Simulation summary

Task: estimate the the study of a defect (r2SCAN, against HSE06's band edges) result for a Pd interstitial defect in Zr₂ON₂ (C2/m).
Answer: formation energy of the defect with the Fermi level at mid-gap, under growth conditions that favour it 2.80 eV and formation energy of the interstitial with the Fermi level at midgap, referenced to the pure element 2.69 eV

Q: What does the study of a defect (r2SCAN+rVV10, against HSE06's band edges) give for a H interstitial defect in BeZnGaAlSbAsTe₂ (R3m)?
A: The formation energy of the defect with the Fermi level at mid-gap, under growth conditions that favour it is 1.09 eV.

Q: What does the study of a defect (r2SCAN+rVV10, against HSE06's band edges) give for a H interstitial defect in CuHgI₃ (C222₁)?
A: The formation energy of the defect with the Fermi level at mid-gap, under growth conditions that favour it is 1.76 eV.

Q: What does the study of a defect (r2SCAN+rVV10, against HSE06's band edges) give for a H interstitial defect in MgBe₃₁C₁₆ (I4̄3m)?
A: The formation energy of the defect with the Fermi level at mid-gap, under growth conditions that favour it is 2.84 eV.